Calculated properties

PbCo(SO4)2 (C2/m); r2SCAN+U; formation energy relative to the convex hull: 10 meV/atom; theoretical density: 4.77 g cm⁻³; spin-orbit-corrected formation energy per atom: -1.577 eV atom⁻¹
V-Pd compound VPd$_{5}$ (I4$_{1}$/amd, no. 141), u: 4.2, double counting: fixed, bands: pbesol, kelvin: 600; PBEsol+DMFT at 600 K with U = 4.2 eV and a fixed double counting; magnetic-ion character at the poorer band edge in DMFT, set to 0 if gapless or if a wide band determines the gap: 0.00 %
hexagonal YGa$_{2}$(11$\bar{2}$0) grown on hexagonal Zr(10$\bar{1}$0), coincidence cell 4; r2SCAN+rVV10; interfacial work of separation: 3.03 J/m²; minimum distance across the interface d$_{min}$: 2.63 Å; contact potential difference Φ(YGa$_{2}$) − Φ(Zr): 0.518 eV
C$_{9}$H$_{11}$NS$_{3}$ (P1, no. 1); rVV10 (remark: doubtful); conduction-band effective mass: 2.75 m₀
MoS$_{2}$/BiTeCl vdW heterojunction; HSE06 with r2SCAN's spin-orbit shift; calculated band gap E$_{g}$ of BiTeCl: 1.54 eV; calculated band gap E$_{g}$ of MoS$_{2}$: 2.07 eV
InB$_{3}$O$_{6}$ (Ibam, no. 72); DFT-HSE06; calculated energy band gap: 4.3 eV
wurtzite InAs (P63mc), Ni on In's site; r2SCAN+rVV10 with HSE06 band edges; N$_{unpaired}$ (q = 0): 3; N$_{unpaired}$ (q = -1): 2
CaWP$_{2}$O$_{8}$ (C2/m, no. 12); r2SCAN+U; m$_{h}$* (3° from a*): 4.8 m₀; hole mass along the b-axis: 7.1 m₀; m$_{h}$ at 3° to [001]: 24 m₀
Te_Si at the MoSi$_{2}$(110)/Si(001) interface, 1.12×10¹⁴ cm⁻²; DFT-HSE06 (remark: the reference site may not be converged; an idealized interface; the same calculation in r2SCAN failed its lab check); interface segregation energy E$_{seg}$ with respect to bulk Si: -2.24 eV; segregation energy from bulk MoSi$_{2}$: -3.10 eV; site energy inside MoSi$_{2}$ with respect to that inside Si: 0.86 eV
Sc-Ru-Sn compound ScRuSn (Cmcm, no. 63); DFT-r2SCAN; mean Bader basin volume V$_{Bader}$ of Sc: 11.9 Å³; mean Bader basin volume V$_{Bader}$ of Ru: 20.1 Å³; mean Bader basin volume V$_{Bader}$ of Sn: 25.4 Å³
YCoC$_{2}$ (yttrium cobalt carbide) (Cmcm, no. 63); DFT-r2SCAN; CIELAB lightness L*: 76; a*: -3; CIE 1976 b* coordinate: 2; chroma in the CIE L*a*b* colour space: 3
KAuSe (potassium gold selenide) (Cmcm, no. 63); PET-OMat-S (machine-learned potential); ΔE$_{f}$: -0.8 eV atom⁻¹